Simulation summary

Hf3GeO8 (Cmmm) was studied in PET-OMat-S (machine-learned potential), where its volume of the conventional unit cell equals 253.4 Å³ and its number of atoms in the cell equals 24.

Within Stillinger-Weber (force field), Cd4ZnS3Se2 (Cm) is found to have a volume of the conventional unit cell of 497.4 Å³, a number of atoms in the cell of 20 and a volume per atom of 24.87 Å³.

Within PET-OMat-S (machine-learned potential), Ga3PSb2 (I-4m2) is found to have a volume of the conventional unit cell (12 atoms) of 321.1 Å³.

Within r²SCAN+D4, GeS2Br6F6 (P-1) is found to have a volume of the conventional unit cell (Z = 1) of 371.2 Å³.

Within PBEsol, Cd6SeTe5 (P3m1) is found to have a volume of the conventional unit cell (Z = 1) of 397.7 Å³ and a volume per atom of 33.14 Å³.

RhCuSb6 (C2/m) was studied in r²SCAN+rVV10, where its volume of the conventional unit cell equals 812.8 Å³ and its number of atoms in the cell equals 32.

Hf2CoRu5B2 (P4/mbm) was studied in r2SCAN, where its volume of the conventional unit cell (Z = 2) equals 260.6 Å³ and its volume per atom equals 13.03 Å³.

Within r²SCAN+rVV10, LaNbS4 (P2/c) is found to have a volume of the conventional unit cell of 280.2 Å³ and a number of atoms in the cell of 12.